Calculated properties

HSE06 + SOC predicts that electrons in NbO2 (niobium dioxide) (space group P2_1/c) has a S at carrier concentration 1e+18 cm⁻³ and T = 900 K of -681 μV/K, a S at carrier concentration 1e+19 cm⁻³ and T = 900 K of -512 μV/K, a S at carrier concentration 1e+20 cm⁻³ and T = 900 K of -318 μV/K and a S at carrier concentration 1e+21 cm⁻³ and T = 900 K of -149 μV/K.
HSE06 + SOC predicts that electrons in bismuth zinc zirconium oxide (Bi2ZnZrO6) (space group R3) has a S at carrier concentration 1e+18 cm⁻³ and T = 900 K of -696 μV/K, a S at carrier concentration 1e+19 cm⁻³ and T = 900 K of -498 μV/K, a S at carrier concentration 1e+20 cm⁻³ and T = 900 K of -302 μV/K and a S at carrier concentration 1e+21 cm⁻³ and T = 900 K of -123 μV/K.